According to DFT (r2SCAN), Al3Cu12Ti [Fmm2, No. 42] has a volume of the unit cell of 780.1 Å³ and a number of atoms in the cell of 64. At the DFT (r2SCAN) level, W15Mo16Mn [F-43m] shows a volume of the unit cell (Z = 4) of 2010 Å³. According to DFT (r2SCAN), AgGa2Ti [P3m1, No. 156] has a volume of the unit cell of 67.87 Å³, a number of atoms in the cell of 4 and a volume per atom of 16.97 Å³. According to r²SCAN+U, CoCs4O6Ti [Amm2, No. 38] has a volume of the unit cell (24 atoms) of 551.3 Å³. According to DFT (PBEsol), Ag9Al5Cd [R3, No. 146] has a volume of the unit cell (hexagonal axes) of 809.8 Å³ and a number of formula units Z of 3. At the PET-OMAD-S (machine-learned potential) level, C2SiZr [P3m1, No. 156] shows a volume of the unit cell (Z = 3) of 158.2 Å³. At the DFT (r2SCAN) level, LiMn5N6 [C2/m, No. 12] shows a volume of the unit cell (24 atoms) of 211.4 Å³. At the DFT (r2SCAN) level, ordered Ta0.5Nb0.5NiB [Amm2, No. 38] shows a volume of the unit cell (12 atoms) of 132.4 Å³ and a volume per atom of 11.03 Å³.